When B4RhTi3 (Pmmm) is calculated with r2SCAN, the unit cell volume is 80.48 Å³ and the number of formula units Z is 1.

When L21 MnRh2Sn is calculated with LAK, the unit cell volume is 257.9 Å³, the number of atoms in the cell is 16 and the volume per atom is 16.12 Å³.